| Crystal | Space group | Method | Result |
|---|---|---|---|
| C2CoLiY2 | P4_2/mnm | r2SCAN | volume of the unit cell (Z = 2) 192.4 Å³ |
| B4ScV | P6/mmm | r2SCAN | volume of the unit cell (6 atoms) 52.62 Å³; volume per atom 8.770 Å³ |